DFT results

crystal & space group & case & method & remark & result & experiment \\
\hline
triclinic Cu$_2$WO$_4$ & P$\bar{1}$, No. 2 & - & r²SCAN & - & molar heat capacity at constant volume at 50 K 37.1 J/(mol K); molar heat capacity at constant volume at 100 K 72.1 J/(mol K); molar heat capacity at constant volume at 200 K 113.4 J/(mol K); molar heat capacity at constant volume at 298 K 135.8 J/(mol K); molar heat capacity at constant volume at 600 K 161.7 J/(mol K); molar heat capacity at constant volume at 1000 K 169.4 J/(mol K) & - \\
orthorhombic Ga$_2$Al$_2$N$_3$As & Cmm2, No. 35 & - & r²SCAN & - & lowest Γ-point phonon frequency excluding acoustic modes (imaginary reported as negative) 134.5 cm-1; mean linear expansion coefficient α at room temperature 4.946 ×10⁻⁶ K⁻¹; overall Grueneisen parameter (T = 300 K) 0.942; Cp (300 K) 151.92 J/(mol K); 298.15 K entropy 144.32 J/(mol K) & - \\
tetragonal La$_2$Pt$_4$AuGe$_3$ & P$\bar{4}$m2, No. 115 & - & r²SCAN & - & E$_{hull}$ 60 meV per atom; cohesion energy 5.49 eV atom⁻¹; DOS(E$_F$) 0.45 per eV per atom; γ$_{band}$ 10.7 mJ/(mol K²); mass per unit volume 12.26 g/cm^3; formation energy E$_f$ calculated with spin–orbit coupling (SOC) -0.912 eV atom⁻¹ & - \\
Co2SmSi2 & I4/mmm & - & r²SCAN & - & E$_{hull}$ 0.0 meV per atom; DOS(E$_F$) 0.46 per eV per atom; γ$_{band}$ 5.40 mJ/(mol K²); mass per unit volume 7.23 g/cm^3 & - \\
orthorhombic Ba$_3$In$_3$Ga$_8$ & Immm, No. 71 & - & r²SCAN & - & E$_{hull}$ 95 meV per atom; cohesion energy 3.00 eV atom⁻¹; DOS(E$_F$) 0.35 per eV per atom; γ$_{band}$ 11.6 mJ/(mol K²); mass per unit volume 6.28 g/cm^3 & - \\
vanadium aluminum carbide MAX phase (V2AlC) & P6$_3$/mmc, No. 194 & +4.5% strain along the [1$\bar{1}$00] axis, no transverse cell relaxation & PBEsol+DMFT & - & Sommerfeld coefficient γ 6.968 mJ/(mol K²) & unstrained V2AlC (MAX phase, P63/mmc): Sommerfeld coefficient 9.08 mJ/(mol K²) (low-temperature heat capacity) \\
tetragonal Sr$_2$Zn$_3$AlSi$_4$ & P$\bar{4}$m2, No. 115 & - & r²SCAN & - & E$_{hull}$ 48 meV per atom; cohesion energy 3.34 eV atom⁻¹; DOS(E$_F$) 0.16 per eV per atom; γ$_{band}$ 3.7 mJ/(mol K²); mass per unit volume 4.37 g/cm^3 & - \\
a-Sn$_{0.54}$Zn$_{0.31}$Zr$_{0.08}$In$_{0.07}$O$_{1.655}$ & - & - & r2SCAN+rVV10 & a learned potential made the glass & vibrational entropy (300 K) 2.50 k_B per atom; energy of zero-point motion 65.2 meV per atom & - \\